LiYbTe2 [R-3m] by r²SCAN (remark: 4f levels left out) → calculated band gap E<sub>g</sub> 1.4 eV
Pd<sub>2</sub>Pt<sub>3</sub> [I4/mmm, no. 139] by r²SCAN (remark: metallic, and in good metals electrons carry most of the heat) → Pugh's ductility index (B/G) 3.66, longitudinal acoustic velocity 4.23 km/s, S-wave velocity V<sub>S</sub> 1.89 km/s, Debye velocity 2.14 km/s, Debye temperature 257 K, lower limit of lattice thermal conductivity 0.73 W/(m K)
Al2IrO6 [P42/mnm] by r2SCAN+rVV10 → bulk modulus K 249 GPa
NpP<sub>2</sub>BrO<sub>8</sub> [P-1, no. 2] by r²SCAN → average electron effective mass 3.90 mₑ
SbSCl [Pnma] by r2SCAN+rVV10 (remark: has imaginary modes; without LO-TO splitting) → highest-frequency Γ mode without LO–TO splitting 328 cm^-1
cubic Y2O3 [Ia-3], Ca on Y's site next to a vacancy of O by HSE → binding energy E<sub>b</sub> for (Ca<sub>Y</sub>–V<sub>O</sub>) (q = +1) from Ca<sub>Y</sub> (q = -1) + V<sub>O</sub> (q = +2) (> 0 is attractive) 0.94 eV, binding energy E<sub>b</sub> for (Ca<sub>Y</sub>–V<sub>O</sub>) (q = 0) from Ca<sub>Y</sub> (q = -1) + V<sub>O</sub> (q = +1) (> 0 is attractive) 0.52 eV, binding energy E<sub>b</sub> for (Ca<sub>Y</sub>–V<sub>O</sub>) (q = -1) from Ca<sub>Y</sub> (q = -1) + V<sub>O</sub> (q = 0) (> 0 is attractive) 0.09 eV
Ti<sub>2</sub>O(PO<sub>4</sub>)<sub>2</sub> [C2/m, no. 12] by r²SCAN → Ti-projected ⟨ω<sub>ph</sub>⟩ 316 cm^-1, P-projected ⟨ω<sub>ph</sub>⟩ 638 cm^-1, O-projected ⟨ω<sub>ph</sub>⟩ 510 cm^-1
Ca<sub>3</sub>Ni<sub>2</sub>O<sub>5</sub> [Immm, no. 71] by r²SCAN (remark: without LO-TO splitting) → highest-frequency Γ mode without LO–TO splitting 666 cm^-1